First-principles data

We ran AMSET (r2SCAN's bands fitted to HSE06's, with spin-orbit coupling) on monoclinic Ga2S3 (Cc) (temperature: 300, bands: hse06, carriers: electrons, doping: 19) and found that its thermoelectric power from AMSET for 10¹⁹ electrons/cm³ at 300 K is -153 uV/K, its (S²σ)_max (n-type, T = 300 K, AMSET) is 4.7 μW/(cm K²), its AMSET power factor at 300 K and optimal electron doping along the most favourable axis is 6.0 μW/(cm K²), its AMSET peak σS² along the most favourable axis divided by σS² along the least favourable axis at equal n-type doping and 300 K is 1.5 and its peak n-type ZT at 300 K with an assumed lattice thermal conductivity is 0.12.